1. Pt2MnLi (I4/mmm): r2SCAN unit cell volume 112.2 Å³, number of formula units Z 2, volume per atom 14.03 Å³
2. AuNa3O (Pm-3m): WC unit cell volume (Z = 1) 93.65 Å³
3. Pd8PtMg3 (R-3m): PET-OMAD-S (machine-learned potential) unit-cell volume (hexagonal axes, Z = 3) 600.5 Å³
4. WMo3N4 (P-6m2): PET-MAD-S 1.6 (machine-learned potential) unit cell volume 80.76 Å³, number of formula units Z 1
5. Hf4CuIn2 (Cmmm): r2SCAN cell volume 281.1 Å³, number of atoms in the cell 14
6. WHfSi4 (Amm2): r2SCAN unit cell volume 179.7 Å³, number of formula units Z 2
7. ZnSr2F2 (I4/mmm): r2SCAN volume of the conventional unit cell 228.1 Å³, number of formula units Z 2, volume per atom 22.81 Å³
8. NaHTe (P2_1/m): r2SCAN+D3(BJ) volume of the conventional unit cell (Z = 2) 139.1 Å³